DFT-r2SCAN run on Mg3PdGa3 intermetallic (C2/m) finished: interband ε2 (3 eV) = 13, interband ε2 (5 eV) = 4.3
r2SCAN+rVV10 run on niobium molybdenum telluride Nb2MoTe6 (C2/m) finished: interband ε2 (0.5 eV) = 27, interband ε2 (0.75 eV) = 15, interband ε2 (1 eV) = 12, interband ε2 (1.25 eV) = 7.9, interband ε2 (1.5 eV) = 7.2, interband ε2 (2 eV) = 12
DFT-r2SCAN run on strontium zinc germanide SrZn2Ge2 (I4/mmm) finished: interband ε2 (0.5 eV) = 12, interband ε2 (0.75 eV) = 9.6, interband ε2 (1 eV) = 9.7, interband ε2 (1.25 eV) = 13, interband ε2 (1.5 eV) = 20, interband ε2 (2 eV) = 25
DFT-r2SCAN run on TiTaWRu intermetallic (P4mm) finished: interband ε2 (3 eV) = 19, interband ε2 (5 eV) = 17